Computed values

Fr₄HfTe₄ [I4̄2m] | r2SCAN+rVV10 | electron density of states mass: 0.97 m_e | effective density of conduction states at 300 K: 2.4e+19 per cm³ | distance to the next conduction band: 0.19 eV | hole mass: 2.5 m_e | hole density of states mass: 3.9 m_e | effective density of valence states at 300 K: 1.9e+20 per cm³
BaZn(CO₃)F₂ [P6₃/m], Li at the Zn position (Li(Zn)) | r2SCAN with HSE06 band edges (remark: further charges may be stable) | zero phonon line (electron capture at charge 0): 5.41 eV | relaxation energy (electron capture at charge 0): 1.60 eV | mean phonon energy (electron capture at charge 0): 85 meV | lower bound on the Huang Rhys factor (electron capture at charge 0): 18.7 | classical barrier to nonradiative capture (electron capture at charge 0): 2.27 eV | emission peak if radiative (electron capture at charge 0): 3.81 eV
Ca₂MnNi₃As₄ [C222], Bi at the As position (Bi(As)) (site 1 of 3), 1 out of 12 | PBEsol | lattice constant a: 5.828 Å | lattice constant b: 5.833 Å | lattice constant c: 9.829 Å | mean distance from the doped site to its 4 nearest neighbours: 2.554 Å | change in volume per atom: 2.886 %
SrHg4Ge3 [P4/mmm] | HSE06 | energy of formation: -0.09 eV/atom
La₂InGa₄Al₃ [P4̄m2] | r2SCAN | reflectance (450 nm): 63 % | reflectance (550 nm): 62 % | reflectance (633 nm): 62 % | reflectance (650 nm): 62 %
YAgSi [P6₃/mmc] | PBEsol | density of states within about 0.2 eV of the Fermi level: 0.376 states/eV per atom | shear modulus (Hill average): 52.99 GPa | Young's modulus (Hill average): 134.2 GPa | elastic constant C11: 198.8 GPa | elastic constant C12: 75.80 GPa | elastic constant C13: 63.23 GPa
Bi₃CuS₅ [C2/m] | r2SCAN+SOC (remark: The undoped crystal's own electrons and holes change the coefficient by 10 μV/K or more up to 10¹⁹ per cm³ at 300 K, up to 10²⁰ at 600 K and up to 10²⁰ at 900 K, and the second set's often at heavier doping and lower temperature too. Those values, of which some even have their sign reversed, hang on the gap, and on giving electrons and holes the same relaxation time. r2SCAN usually makes a gap too narrow. HSE06 gives these bands a gap of 0.38 eV) | undoped Seebeck coefficient (best conducting, 300 K): -97 μV/K | undoped Seebeck coefficient (best conducting, 600 K): -64 μV/K | undoped Seebeck coefficient (best conducting, 900 K): -50 μV/K | undoped Seebeck coefficient (second, 300 K): 90 μV/K | undoped Seebeck coefficient (second, 600 K): 113 μV/K | undoped Seebeck coefficient (second, 900 K): 98 μV/K
La₄SbO₄I [P2/m] | r2SCAN+D4 | density: 6.35 g/cm³ | energy above competing phases: 122 meV/atom
tetragonal BiOCl (001)/tetragonal TeO₂ (100) | r2SCAN+rVV10 | work of separation: 0.200 J/m² | shortest distance across: 3.27 Å | interface dipole: 0.0500 eV
W₂O₃(PO₄)₂ [Pnma], C at the O position (C(O)), Wyckoff position 4c at (0.33, 0.25, 0.52) | r2SCAN with HSE06 band edges (remark: further charges may be stable) | unpaired electrons (charge +2): 0.00 | unpaired electrons (charge +1): 1 | unpaired electrons (charge 0): 0.00
K₄Ac₃PuO₈ [R3̄m] | r2SCAN | mean electron mass: 4.40 m_e
Pd₂Te₂Se [P2₁/m] | r2SCAN | shear modulus: 19.8 GPa | Young's modulus: 54.0 GPa | Poisson ratio: 0.37 | density: 7.94 g/cm³ | hydrostatic bulk modulus: 65.3 GPa | universal anisotropy index: 1.0
CrRu₃ [P6₃/mmc] | PBEsol+DMFT at 600 K with a fixed double counting | magnetic ions' share of the states at the poorer edge of the gap by DMFT, taken as 0 if there is no gap or a wide band sets it: 0.00 %
ZrTa₆C₇ [C2/m], (001)-plane biaxial strain: +2% | r2SCAN | longest distance from Zr to its first shell of neighbours: 2.336 Å | strain normal to the (001) plane: -1.207 %
BiFeOTe2 [P1] | r2SCAN (remark: has imaginary modes) | most imaginary phonon frequency: -52 cm-1
Hf₂RuPt₅ [Pbam] | r2SCAN | reflectance (450 nm): 53 % | reflectance (550 nm): 52 % | reflectance (633 nm): 51 % | reflectance (650 nm): 52 %
Eu₃Zn₂Sb₃O₁₄ [R3̄m] | r2SCAN | calculated least direct gap: 0.57 eV | calculated band gap with spin-orbit coupling: 0.41 eV
In4Al3NAs6 [R3m], +4.5% biaxial strain in the (0001) plane, other dimensions held | PBEsol | energy relative to the unstrained cell: 42.47 meV/atom | mean in-plane stress, positive in tension: 5.764 GPa
ZrNiRhPd [Pmmm] | r2SCAN | absorption of a small sphere in water (400 to 700 nm): 6.8 μm²/μm³ | absorption of a small sphere in water (700 to 1350 nm): 3.3 μm²/μm³
Mg₄Ag [I4/mmm] | r2SCAN | interband ε2 (3 eV): 2.9 | interband ε2 (5 eV): 0.82
Au₄AgSn, (010) thin film, thickness ≈ 13 Å, indices referred to the ordered cell | sX-LDA | work function: 4.80 eV
HfPd₉Cu₂ [P4/mmm] | r2SCAN | field gradient Vzz (Hf): -3.20 ×10²¹ V/m² | field gradient's asymmetry (Hf): 0.00 | quadrupole coupling size (Hf): 261 MHz | highest NQR line (Hf): 55.8 MHz | field gradient Vzz (Cu): 0.04 ×10²¹ V/m² | field gradient's asymmetry (Cu): 0.00
CaZrBi [P4/nmm] | r2SCAN+rVV10 | colour CIELAB (L*): 66 | colour CIELAB (a*): 1 | colour CIELAB (b*): -7 | colour CIELAB (C*): 7
Ni₂VPO₇ [Cm], neutral vanadium-on-Ni antisite, 33 atoms per supercell | r2SCAN | net spin moment of the cell: 13 μB | largest spin moment on one atom: 1.695 μB